Simulation summary

SG4 predicts that BaLa2SnO6 [R-3] has a c13 of 36.24 GPa, a c33 of 125.3 GPa, a c44 of 30.91 GPa, a Poisson's ratio from the Hill-averaged bulk and shear moduli of 0.305, a polycrystalline longitudinal sound velocity of 4.742 km/s and an aggregate shear-wave velocity V_S of 2.511 km/s.
r²SCAN gives Ca2MnO4 (dicalcium manganate) [I4/mmm] a compression modulus of 160 GPa.
r²SCAN gives Er3O2F5 [Pnma] (at 600 K) a lattice thermal conductivity of 1.5 W m⁻¹ K⁻¹, an isotopically pure lattice thermal conductivity of 1.5 W m⁻¹ K⁻¹, a polycrystalline lattice thermal conductivity (100 nm grain size) of 1.4 W m⁻¹ K⁻¹, a phononic thermal diffusivity of 0.47 mm²/s, a ρc_v of 3.18 MJ/(m³ K) and a heat-capacity-weighted relative anharmonic linewidth (% of phonon frequency) of 6.4.
r²SCAN+U+rVV10 predicts that LiTl2MnCl5 [Cmc21] has an electron DOS effective mass of 1.6 mₑ, a 300 K effective density of conduction-band states N_C of 5.1e+19 cm^-3, an energy distance to the next-lowest conduction band with the same spin orientation of 0.34 eV, an effective mass of holes of 1.5 mₑ, a valence band DOS mass of 1.7 mₑ and a N_v at 300 K of 5.7e+19 cm^-3.
r²SCAN+rVV10 gives La2NiTe [R-3m] an average Bader charge of La of 1.39 e, an average Bader charge of Ni of -1.52 e and an average Bader charge of Te of -1.27 e.
r²SCAN gives CuBS2 [I-42d] (at 600 K) a median phonon MFP for thermal transport of 81 nm, a median v_g (heat carriers) of 3.7 km/s and a median relaxation time of heat-carrying phonons of 17 ps.
r²SCAN predicts that CoRhP [Pnma] has a main component V_zz of the EFG tensor at P of -2.28 ×10²¹ V/m² and a η_Q(P) of 0.35.
PBEsol predicts that K2SnHfTe4 [P2/m] has an average volume per atom of 33.2 A^3/atom.
r²SCAN+U and HSE06 predicts that Sr2ScWO6 [R-3] has an optical dielectric constant of 5.16, an ε_0 − ε_∞ of 22.3, a real part of the refractive index of 2.27, a double refraction of 0.030, a reflectivity below the band gap of 0.151 and an optical polarizability of 17.9 Å³ per formula unit.
HSE06 gives Zn2Pt5Cu [I4/mmm] (remark: doubtful: it includes the strain energy of another functional's geometry) a formation energy from the elements of -0.46 eV/atom.
r²SCAN gives the (20-1) surface plane of Cu10Hg3Zn2Sn5S20 [C2] (Cu termination above S, Sn and CuS2 and, on the other side, S termination above Zn) a mean E_surf of 0.52 J/m^2 and a mean surface stress (f_xx + f_yy)/2 (tension positive) of 0.3 N/m.
HSE06 predicts that GaAl(PO4)2 [P3221] has a theoretical direct band gap of 7.18 eV.
r²SCAN+U+rVV10 predicts that KTiI3 [P1] has a size of the spin moment per titanium atom with spin-orbit interaction included of 1.68 μ_B and a net spin moment with SOC of 0.67 μB per formula unit.
r²SCAN gives Sc6Ni5Cu [Cmmm] a Sc 3d contribution to N(E_F) in states per eV per Sc atom of 0.59, a Ni 3d contribution to N(E_F) in states per eV per Ni atom of 0.44 and a Cu 3d contribution to N(E_F) in states per eV per Cu atom of 0.13.
r²SCAN predicts that La5Ni2Pd5 [C2/m] has a compression modulus of 78 GPa.
r²SCAN+SOC gives Rb2TlFeO4 [I-4] a MAE/V of -0.25 MJ/m³ and a magneto-crystalline anisotropy energy E_MCA of -0.24 meV per magnetic atom.